Computed values

Task: estimate the DFT-PBEsol result for Ti2Rh6B (titanium rhodium boride) [Fm-3m].
Answer: magnetic moment 0.00 μB per atom